Simulation summary

## cesium magnesium iodide (space group P6₃/mmc)
HSE results
theoretical E_g (direct): 4.18 eV
theoretical band gap including spin-orbit coupling: 3.94 eV
theoretical direct gap E_g,dir with spin-orbit coupling included: 3.97 eV
lab value: band gap = 4.8 eV (CsNiCl3 type, approximate value)

## W₂MoSe₆ (space group P6₃/mcm)
HSE results
theoretical E_g (direct): 1.58 eV
theoretical band gap including spin-orbit coupling: 1.52 eV